DFT results

Zr2Rh3Si (space group R-3m) / PET-OMat-S (machine-learned potential) / unit cell volume (hexagonal axes) 290.6 Å³ / number of atoms in the cell 18
tetragonal Mn2FeNi3 (space group #123) / MEAM (force field) / cell volume V 69.76 Å³ / number of atoms in the cell 6
wurtzite CdTe (space group P63mc) / PBE+SOC / unit cell volume 145.2 Å³ / number of formula units Z 2
tetragonal Sr2BiTaO6 (space group #123) / MACE-MPA-0 (machine-learned potential) / volume of the conventional unit cell 156.4 Å³ / number of formula units Z 1
tetragonal CsRu2P2 (space group #139) / r2SCAN / conventional cell volume 229.4 Å³ / number of atoms in the cell 10
monoclinic Hg2IrBr8 (space group #12) / r²SCAN+rVV10 / unit cell volume (Z = 2) 647.2 Å³
tridymite-type AlPO4 (space group #186) / PBEsol / conventional cell volume 212.1 Å³ / number of atoms in the cell 12
BaPt3Ag2 (space group P6/mmm) / TM / unit cell volume 118.7 Å³ / number of atoms in the cell 6 / volume per atom 19.78 Å³
tetragonal KMgSb (space group #129) / r2SCAN / unit cell volume (Z = 2) 191.8 Å³
monoclinic MnTiTe4 (space group #12) / r²SCAN+rVV10 / volume of the unit cell 324.5 Å³ / number of formula units Z 2 / volume per atom 27.04 Å³
tetragonal NbIn2 (space group #123) / r2SCAN / volume of the unit cell (Z = 1) 64.84 Å³
Si5C3 (space group I-42m) / PBEsol / conventional cell volume 197.8 Å³ / number of formula units Z 2
tetragonal Ga2BiSb (space group #99) / LDA / conventional cell volume (Z = 1) 100.0 Å³ / volume per atom 25.01 Å³
hexagonal Ti2Sn (space group #194) / HSE06 / unit cell volume 107.6 Å³ / number of atoms in the cell 6 / volume per atom 17.93 Å³
cubic MgCu3O4 (space group #215) / MACE-MPA-0 (machine-learned potential) / unit-cell volume (8 atoms) 95.13 Å³ / volume per atom 11.89 Å³
monoclinic Hg2AsP2Cl (space group #15) / r2SCAN / volume of the unit cell (Z = 4) 563.0 Å³
Nb4Ru (space group C2/m) / MACE-MPA-0 (machine-learned potential) / unit cell volume (Z = 2) 171.2 Å³ / volume per atom 17.12 Å³
orthorhombic Mn2InP2 (space group #65) / PET-OMat-S (machine-learned potential) (remark: not the ground state) / unit cell volume 178.4 Å³ / number of atoms in the cell 10 / volume per atom 17.84 Å³
rhombohedral SiGe7 (space group #146) / Tersoff (force field) / volume of the conventional unit cell (hexagonal axes) 495.0 Å³ / number of formula units Z 3 / volume per atom 20.62 Å³
monoclinic GeSi2 (space group #8) / Tersoff (force field) / cell volume (Z = 8) 551.2 Å³ / volume per atom 22.97 Å³
rhombohedral Cu4SiP10 (space group #160) / MACE-MPA-0 (machine-learned potential) / unit cell volume (hexagonal axes) 756.5 Å³ / number of formula units Z 3
NaCrS2 (space group Fd-3m) / PBE / unit cell volume 1137 Å³ / number of formula units Z 16 / volume per atom 17.77 Å³
monoclinic SnGeSiN4 (space group #9) / PET-OMAD-S (machine-learned potential) / unit cell volume (Z = 4) 333.9 Å³
Mo3WO12 (space group P1) / HISS+SOC / unit cell volume (16 atoms) 216.1 Å³ / volume per atom 13.51 Å³
hexagonal CrSi2 / PET-OMat-S (machine-learned potential) / unit cell volume (9 atoms) 106.9 Å³ / volume per atom 11.87 Å³
monoclinic SrYPd2 (space group #6) / PET-MAD-S 1.6 (machine-learned potential) / volume of the unit cell 98.15 Å³ / number of atoms in the cell 4
RbSn2Br5 (space group I4/mcm) / revPBE / volume of the unit cell (32 atoms) 1286 Å³
hexagonal Mg3AgAl3Ge2 (space group #189) / PBEsol / unit-cell volume 162.9 Å³ / number of atoms in the cell 9
HfTiMnPt (space group P4mm) / r2SCAN / unit cell volume (Z = 1) 62.33 Å³
hexagonal LiRh2Sn (space group #194) / r2SCAN / unit cell volume 127.0 Å³ / number of formula units Z 2
hexagonal Sc3Ru3As2P (space group #189) / r2SCAN / volume of the conventional unit cell 141.0 Å³ / number of formula units Z 1
cubic VMo2Mn (space group #216) / vdW-DF3-opt2 / conventional cell volume (Z = 4) 218.2 Å³ / volume per atom 13.63 Å³